First-principles data

At the HSE06 hybrid DFT level, CuLu3Sb2Te2 [P-4m2] shows a formation energy per atom of -0.79 eV atom⁻¹. According to r²SCAN+rVV10, C5H6BrClN4 [C2/c] has a formation energy per atom of -0.13 eV atom⁻¹. According to DFT-LDA, Lu1 Pr1 Se3 [Cmcm] has a formation energy per atom of -1.89 eV atom⁻¹. According to r2SCAN meta-GGA, Ca1 Ga4 Mn1 [Pmma] has a formation energy per atom of -0.29 eV atom⁻¹. According to r2SCAN meta-GGA, La2AuGaAl6 [P4mm] has a formation energy per atom of -0.60 eV atom⁻¹. In the lab, AlN (P63mc) shows a formation enthalpy of -318 kJ/mol (hexagonal, 298 K). At the r2SCAN meta-GGA level, wurtzite AlN shows a formation energy per atom of -1.64 eV atom⁻¹. At the MS1 level, Sc2TiZn [P4/mmm] (remark: doubtful: it includes the strain energy of another functional's geometry) shows a formation energy per atom of -0.13 eV atom⁻¹. At the r2SCAN meta-GGA level, CaSnGeO5 [P-1] shows a formation energy per atom of -2.30 eV atom⁻¹.